{"compound": "GaSiSb", "space_group": "P-3m1", "method": "LDA", "C33 [GPa]": 142.9, "C44 [GPa]": 36.31, "VRH Poisson's ratio": 0.251, "H_V (empirical estimate) [GPa]": 5.803, "longitudinal sound velocity v_l (polycrystalline) [km s⁻¹]": 4.863, "polycrystalline transverse sound velocity [km s⁻¹]": 2.806}